Y$_{2}$Bi$_{4}$S$_{9}$ (space group P$\bar{3}$c1); r2SCAN+rVV10; isochoric heat capacity (50 K) 129 J/(mol K); isochoric heat capacity (100 K) 243 J/(mol K); isochoric heat capacity (200 K) 328 J/(mol K); isochoric heat capacity (298 K) 352 J/(mol K); isochoric heat capacity (600 K) 369 J/(mol K); isochoric heat capacity (1000 K) 372 J/(mol K)
Ba$_{2}$NiPt (space group R3m); r2SCAN+rVV10; energy above hull 88 meV/atom; cohesive energy 4.28 eV/atom; states at Fermi level 0.47 per eV per atom; unenhanced Sommerfeld coefficient 4.40 mJ/(mol K²); density 6.39 g/cm³; formation energy with spin-orbit coupling -0.397 eV/atom
La5Co2Sb (space group I4/mcm); r²SCAN; energy above hull 78 meV/atom; cohesive energy 4.33 eV/atom; states at Fermi level 0.46 per eV per atom; unenhanced Sommerfeld coefficient 8.64 mJ/(mol K²); density 6.78 g/cm³; formation energy with spin-orbit coupling -0.375 eV/atom
V9Cr3Ni4 (space group P-42m), double counting: fixed, bands: pbesol, kelvin: 600; PBEsol+DMFT at 600 K with a fixed double counting; magnetic ions' share of the states at the poorer edge of the gap by DMFT, taken as 0 if there is no gap or a wide band sets it 0.00 %; electronic heat capacity coefficient by DMFT 112 mJ/(mol K²)
La$_{3}$Mg$_{2}$Ga$_{9}$ (space group Immm); r²SCAN; energy above hull 32 meV/atom; cohesive energy 3.48 eV/atom; states at Fermi level 0.30 per eV per atom; unenhanced Sommerfeld coefficient 9.8 mJ/(mol K²); density 6.17 g/cm³
Sr$_{2}$Mg$_{3}$GaSn$_{4}$ (space group P$\bar{4}$m2); r²SCAN; energy above hull 71 meV/atom; cohesive energy 2.88 eV/atom; states at Fermi level 0.21 per eV per atom; unenhanced Sommerfeld coefficient 4.9 mJ/(mol K²); density 4.76 g/cm³; formation energy with spin-orbit coupling -0.417 eV/atom
Sc$_{2}$Zn$_{3}$Al (space group P6$_{3}$/mmc); r²SCAN; energy above hull 9 meV/atom; cohesive energy 3.12 eV/atom; states at Fermi level 0.67 per eV per atom; unenhanced Sommerfeld coefficient 9.54 mJ/(mol K²); density 5.15 g/cm³
Mg$_{11}$Ir$_{4}$In$_{9}$ (space group Cmmm); r²SCAN; energy above hull 50 meV/atom; cohesive energy 3.11 eV/atom; states at Fermi level 0.32 per eV per atom; unenhanced Sommerfeld coefficient 18.2 mJ/(mol K²); density 7.21 g/cm³; formation energy with spin-orbit coupling -0.234 eV/atom
Sr$_{5}$Rh$_{3}$ (space group P6$_{3}$/mcm); r²SCAN; energy above hull 82 meV/atom; cohesive energy 3.29 eV/atom; states at Fermi level 0.50 per eV per atom; unenhanced Sommerfeld coefficient 9.52 mJ/(mol K²); density 5.41 g/cm³
IrRh$_{2}$In$_{4}$ (space group R$\bar{3}$m); PBEsol+DMFT; electronic heat capacity coefficient γ 8.428 mJ/(mol K²)
HfCuIn (space group P6$_{3}$mc); r²SCAN; energy above hull 34 meV/atom; cohesive energy 4.44 eV/atom; states at Fermi level 0.21 per eV per atom; unenhanced Sommerfeld coefficient 1.53 mJ/(mol K²); density 10.64 g/cm³; formation energy with spin-orbit coupling -0.225 eV/atom
Au$_{3}$NiIn$_{2}$ (space group P3m1); PBEsol+DMFT; electronic heat capacity coefficient γ 7.386 mJ/(mol K²)
Ag$_{2}$CdSnSeS$_{3}$ (space group Cm); r2SCAN+rVV10; isochoric heat capacity (50 K) 80.8 J/(mol K); isochoric heat capacity (100 K) 130.4 J/(mol K); isochoric heat capacity (200 K) 173.6 J/(mol K); isochoric heat capacity (298 K) 186.4 J/(mol K); isochoric heat capacity (600 K) 196.0 J/(mol K); isochoric heat capacity (1000 K) 198.4 J/(mol K)
HfZr$_{3}$O (space group Pm$\bar{3}$m); r2SCAN, harmonic, at constant volume; harmonic heat capacity at 298 K by r2SCAN 112.5 J/(mol K)
FeF$_{3}$ (iron(III) fluoride) (space group P6$_{3}$22); PET-OMat, harmonic, at constant volume, on a structure that the potential relaxed and DFT didn't; harmonic heat capacity at 298 K by a learned potential 83.6 J/(mol K) [experiment: FeF3 (D0_12, R-3c): heat capacity 91 J/(mol K) (298 K)]
WRuCu (space group I4mm); PBEsol+DMFT; electronic heat capacity coefficient γ 8.046 mJ/(mol K²)
fcc strontium (Sr); PBEsol; mean linear thermal expansion coefficient at 300 K 22.68 10⁻⁶/K; mean Grüneisen parameter at 300 K 1.065; heat capacity at constant pressure at 300 K 25.22 J/(mol K); entropy at 298.15 K 52.92 J/(mol K) [experiment: linear thermal expansion coefficient 23 10⁻⁶/K (fcc, 293 K), Grüneisen parameter 1, heat capacity 26.4 J/(mol K) (α, 300 K), standard entropy 55.69 J/(mol K) (298 K)]
NiRu (space group Pm$\bar{3}$m), on the lattice of NiMn; PBEsol+DMFT; electronic heat capacity coefficient γ 7.562 mJ/(mol K²)
CuNi4O5 (space group P-1); harmonic phonons (r2SCAN+U+rVV10, with PBEsol+U's Born charges); ratio of the lowest phonon gap's upper edge to its lower (1 if there is no gap) by r2SCAN+U 1; zero-point energy by r2SCAN+U 59.8 meV per atom; vibrational entropy at 298 K by r2SCAN+U 190 J/(mol K); harmonic heat capacity at 298 K by r2SCAN+U 202 J/(mol K); harmonic heat capacity per volume at 298 K by r2SCAN+U with dispersion forces 3.67 MJ/(m³·K)
Rb$_{3}$ZrF$_{8}$ (space group I$\bar{4}$2m); r²SCAN; energy above hull 50 meV/atom; cohesive energy 4.47 eV/atom; states at Fermi level 0.83 per eV per atom; unenhanced Sommerfeld coefficient 23.6 mJ/(mol K²); density 3.87 g/cm³
Sr$_{3}$Zn$_{2}$Sn$_{2}$ (space group Immm); r²SCAN; energy above hull 15 meV/atom; cohesive energy 2.72 eV/atom; states at Fermi level 0.38 per eV per atom; unenhanced Sommerfeld coefficient 6.23 mJ/(mol K²); density 4.83 g/cm³; formation energy with spin-orbit coupling -0.602 eV/atom
TaPd (space group P4/nmm); PBEsol+DMFT; electronic heat capacity coefficient γ 2.314 mJ/(mol K²)
Mg$_{5}$AgZn$_{4}$ (space group P4/mmm); r²SCAN; energy above hull 52 meV/atom; cohesive energy 1.83 eV/atom; states at Fermi level 0.28 per eV per atom; unenhanced Sommerfeld coefficient 6.6 mJ/(mol K²); density 4.66 g/cm³
hexagonal lithium manganese borate (LiMnBO3); r2SCAN+U; isochoric heat capacity (50 K) 11.4 J/(mol K); isochoric heat capacity (100 K) 36.0 J/(mol K); isochoric heat capacity (200 K) 75.0 J/(mol K); isochoric heat capacity (298 K) 98.4 J/(mol K); isochoric heat capacity (600 K) 129.0 J/(mol K); isochoric heat capacity (1000 K) 141.0 J/(mol K)
AlCrSnO$_{6}$ (space group P4$_{2}$nm); r2SCAN+U; isochoric heat capacity (50 K) 11.7 J/(mol K); isochoric heat capacity (100 K) 46.8 J/(mol K); isochoric heat capacity (200 K) 117.0 J/(mol K); isochoric heat capacity (298 K) 159.3 J/(mol K); isochoric heat capacity (600 K) 204.3 J/(mol K); isochoric heat capacity (1000 K) 216.9 J/(mol K)
Heusler TiCo$_{2}$Al, (110) face, 4.1 Å film; PBEsol+DMFT; electronic heat capacity coefficient γ 10.696 mJ/(mol K²)
MgNiCuSn (space group F$\bar{4}$3m); PBEsol+DMFT; electronic heat capacity coefficient γ 2.912 mJ/(mol K²)
HfZr$_{3}$C (space group Pm$\bar{3}$m); PBEsol; lowest optical phonon at the zone centre (negative if imaginary) 133.6 cm⁻¹; mean linear thermal expansion coefficient at 300 K 4.790 10⁻⁶/K; mean Grüneisen parameter at 300 K 0.987; heat capacity at constant pressure at 300 K 115.95 J/(mol K); entropy at 298.15 K 167.40 J/(mol K)
Cr$_{4}$SiSe$_{8}$ (space group F$\bar{4}$3m); r2SCAN+U, quasi-harmonic to first order, at constant pressure, with the electrons' part, if any; heat capacity at constant pressure at 300 K by r2SCAN+U 304 J/(mol K)
Rb$_{2}$Co$_{3}$Ga$_{13}$ (space group Pmma); r2SCAN+rVV10, harmonic; ratio of the lowest phonon gap's upper edge to its lower (1 if there is no gap) by r2SCAN 1; zero-point energy by r2SCAN 27.6 meV per atom; vibrational entropy at 298 K by r2SCAN 664 J/(mol K)
Y3CoIn3Sn2 (space group P-62m); r²SCAN; energy above hull 24 meV/atom; cohesive energy 4.01 eV/atom; states at Fermi level 0.27 per eV per atom; unenhanced Sommerfeld coefficient 5.67 mJ/(mol K²); density 7.04 g/cm³; formation energy with spin-orbit coupling -0.593 eV/atom
La$_{2}$Ni$_{2}$Ge$_{2}$C (space group C2/m); r²SCAN; energy above hull 62 meV/atom; cohesive energy 5.25 eV/atom; states at Fermi level 0.61 per eV per atom; unenhanced Sommerfeld coefficient 10.15 mJ/(mol K²); density 7.02 g/cm³